Computed values

Task: estimate the DFT-r2SCAN result for Hf3GeC2 (P6_3/mmc).
Answer: shear modulus 130 GPa, Young's modulus 316 GPa, Poisson ratio 0.22, density 11.9 g/cm³, hydrostatic bulk modulus 185 GPa and universal anisotropy index 0.02

Task: estimate the DFT-r2SCAN result for ScOs2 (P63/mmc).
Answer: shear modulus 66 GPa and Young's modulus 183 GPa